Simulation summary

[HSE] monoclinic Br6IrPd (C2/m, no. 12): magnitude of the largest Ir magnetic moment within atomic spheres = 0.46 Bohr magnetons, magnitude of the largest Br magnetic moment within atomic spheres = 0.13 Bohr magnetons
[HSE] Na2CuZnF6 (P21/c): magnitude of the largest Cu magnetic moment within atomic spheres = 0.83 Bohr magnetons
[HSE] YPdTeO6 (P-31c): magnitude of the largest Pd magnetic moment within atomic spheres = 0.58 Bohr magnetons
[HSE] Cs2VBr4F2 (C2/m): magnitude of the largest V magnetic moment within atomic spheres = 0.77 Bohr magnetons
[HSE] trigonal Cl6MgMnSn (P-31c, no. 163): magnitude of the largest Mn magnetic moment within atomic spheres = 4.49 Bohr magnetons
[HSE] rhombohedral BaF6Nb (R-3m, no. 166): magnitude of the largest Nb magnetic moment within atomic spheres = 0.50 Bohr magnetons
[HSE] monoclinic BrCr2O4P (P21/c, no. 14): magnitude of the largest Cr magnetic moment within atomic spheres = 3.14 Bohr magnetons
[HSE] monoclinic CoMn2O9Sr3 (C2/m, no. 12): magnitude of the largest Co magnetic moment within atomic spheres = 3.02 Bohr magnetons, magnitude of the largest Mn magnetic moment within atomic spheres = 2.60 Bohr magnetons, magnitude of the largest O magnetic moment within atomic spheres = 0.21 Bohr magnetons
[HSE] tetragonal LaRhSb2 (P4/nmm, no. 129): magnitude of the largest Rh magnetic moment within atomic spheres = 0.45 Bohr magnetons
[HSE] cubic Ba2CoNpO6 (Fm-3m, no. 225): magnitude of the largest Co magnetic moment within atomic spheres = 2.60 Bohr magnetons, magnitude of the largest Np magnetic moment within atomic spheres = 1.17 Bohr magnetons
[HSE] orthorhombic CoLa4LiO8 (Cmmm, no. 65): magnitude of the largest Co magnetic moment within atomic spheres = 1.70 Bohr magnetons
[HSE] SrV6O11 (P21/m): magnitude of the largest V magnetic moment within atomic spheres = 1.45 Bohr magnetons